LDA predicts that VB (space group Fm-3m) has a unit cell volume of 74.83 Å³ and a number of formula units Z of 4.

r2SCAN+rVV10 predicts that Ba2PdAs2 (space group C2/m) has a unit cell volume (20 atoms) of 571.2 Å³ and a volume per atom of 28.56 Å³.